Computed values

We ran DFT-PBE on Ru2B3 (ruthenium boride) (space group P63/mmc) and found that its cell volume V is 94.40 Å³ and its number of formula units Z is 2. When HfSiO4 (space group I-4m2) is calculated with RPBE, the cell volume V is 141.7 Å³ and the number of atoms in the cell is 12. We ran rVV10 on carborundum (SiC) (space group P3m1) and found that its cell volume V is 68.91 Å³ and its number of formula units Z is 3. When cobalt diphosphide (CoP2) (space group P21/c) is calculated with vdW-DF-cx, the cell volume V (12 atoms) is 153.7 Å³. When HfFe4Au (space group F-43m) is calculated with HISS, the cell volume V is 354.7 Å³, the number of atoms in the cell is 24 and the volume per atom is 14.78 Å³. When Cr6O (chromium oxide) (space group P-31m) is calculated with r2SCAN-L, the cell volume V is 75.49 Å³ and the number of atoms in the cell is 7. We ran vdW-DF2 on Ni3B (space group Pnma) and found that its cell volume V (Z = 4) is 162.4 Å³. We ran DFT-r2SCAN on HgZn5S6 (mercury zinc sulfide) (space group Pm) and found that its cell volume V is 246.3 Å³, its number of formula units Z is 1 and its volume per atom is 20.52 Å³. When Ca5Bi2OSe (space group P4/mmm) is calculated with SG4, the cell volume V is 236.8 Å³ and the number of atoms in the cell is 9. We ran r2SCANh on AgHg2BS4 (space group Pmn21) and found that its cell volume V (16 atoms) is 331.7 Å³. We ran DFT-r2SCAN on hexagonal trilithium phosphide (space group P63/mmc) and found that its cell volume V (Z = 2) is 116.1 Å³. We ran DFT-PBE on VFe2BeB4 (vanadium iron beryllium boride) (space group Pmmm) and found that its cell volume V (Z = 1) is 63.84 Å³ and its volume per atom is 7.980 Å³. We ran DFT-PBE on MnNiO6Te (space group P312) and found that its cell volume V is 96.84 Å³ and its number of atoms in the cell is 9. When AlCNi3 (space group Pm-3m) is calculated with DFT-PBE, the cell volume V (5 atoms) is 53.73 Å³. When RhCo2Pt intermetallic (space group I-4m2) is calculated with DFT-r2SCAN, the cell volume V (Z = 2) is 104.1 Å³. We ran BEEF-vdW on SrCaAg2Cu2Si4 (space group C222) and found that its cell volume V is 376.3 Å³, its number of atoms in the cell is 20 and its volume per atom is 18.82 Å³. When Nb6Mo3W (space group Amm2) is calculated with SG4, the cell volume V is 331.4 Å³ and the number of atoms in the cell is 20. When Ti2Mn6B5 (space group R-3m) is calculated with DFT-PBE, the cell volume V (hexagonal axes) is 393.5 Å³ and the number of formula units Z is 3. When Se10SiSn4 (space group P-3m1) is calculated with PBE+D3(BJ), the cell volume V is 368.1 Å³ and the number of formula units Z is 1. When HfRu2P2 (hafnium ruthenium phosphide) (space group I4/mmm) is calculated with PET-MAD-S 1.6 (machine-learned potential), the cell volume V is 144.0 Å³, the number of atoms in the cell is 10 and the volume per atom is 14.40 Å³. When AgCuIn2Se4 (silver copper indium selenide) (space group I-4) is calculated with DFT-PBEsol, the cell volume V (Z = 2) is 410.7 Å³ and the volume per atom is 25.67 Å³. We ran PBE0 on protonated trititanate (Ti3O5(OH)2) (space group C2/m) and found that its cell volume V is 562.6 Å³, its number of formula units Z is 4 and its volume per atom is 11.72 Å³. When CaIrO4 (space group P21) is calculated with DFT-r2SCAN, the cell volume V (12 atoms) is 146.8 Å³. We ran AM05 on C5Sn3 (space group R3m) and found that its cell volume V (hexagonal axes) is 335.0 Å³ and its number of atoms in the cell is 24. We ran DFT-PBEsol on ZrCo2Sb2 (zirconium cobalt antimonide) (space group I4/mmm) and found that its cell volume V is 174.6 Å³ and its number of formula units Z is 2. When ScHfAl (space group P63/mmc) is calculated with DFT-r2SCAN, the cell volume V is 122.2 Å³ and the number of formula units Z is 2. When Sc4RhGa3 intermetallic (space group P4/mmm) is calculated with DFT-r2SCAN, the cell volume V (8 atoms) is 145.1 Å³. When Ba4CuN3 (barium copper nitride) (space group P21/c) is calculated with DFT-r2SCAN, the cell volume V (16 atoms) is 401.6 Å³. We ran PET-OMat-S (machine-learned potential) on Cd2AsCl (space group P3m1) and found that its cell volume V (Z = 1) is 124.9 Å³ and its volume per atom is 31.23 Å³. We ran DFT-r2SCAN on V2CrB6 (vanadium chromium boride) (space group P6/mmm) and found that its cell volume V is 69.84 Å³, its number of atoms in the cell is 9 and its volume per atom is 7.760 Å³. When orthorhombic chromium monoboride is calculated with AM05, the cell volume V is 64.88 Å³ and the number of atoms in the cell is 8. When gallium bismide (GaBi) (space group P-1) is calculated with r2SCAN+rVV10, the cell volume V is 110.2 Å³ and the number of formula units Z is 2.